As2 Sr2 Zn1 (Cmc2₁), at 300 K
functional: r²SCAN+rVV10
frequency below which heat is carried in 100 nm grains (50%): 51 cm-1
frequency below which heat is carried in 100 nm grains (90%): 142 cm-1